{"compound": "ordered AlAs0.5Sb0.5", "space_group": "Pmn21", "method": "hybrid DFT (HSE06)", "calculated band-gap energy [eV]": 1.45}
{"compound": "B1 rubidium bromide", "system": "cell and ions relaxed in r2SCAN+rVV10", "method": "CAM-B3LYP", "calculated band-gap energy [eV]": 8.28, "observed": "band gap 7.4 eV (rocksalt)"}
{"compound": "CeSn2S4", "space_group": "Cmcm", "method": "hybrid DFT (HSE06)", "calculated band-gap energy [eV]": 0.00}
{"compound": "MnZrV2O6", "space_group": "P1", "method": "r2SCAN+U", "calculated band-gap energy [eV]": 1.07}
{"compound": "TbSb2O4Cl", "space_group": "P4/mmm", "method": "hybrid DFT (HSE06)", "remark": "4f levels left out", "calculated band-gap energy [eV]": 1.69}
{"compound": "Cs4CaCl6", "space_group": "R-3c", "method": "r2SCAN+rVV10", "calculated band-gap energy [eV]": 5.55}
{"compound": "TaInS2", "space_group": "P-6m2", "system": "ε_[0001] = +1.2%, uniaxial", "method": "hybrid DFT (HSE06)", "calculated band-gap energy [eV]": 0.00}
{"compound": "ordered Rb2Sn0.5Si0.5Se3", "space_group": "P1", "method": "hybrid DFT (HSE06)", "calculated band-gap energy [eV]": 2.79}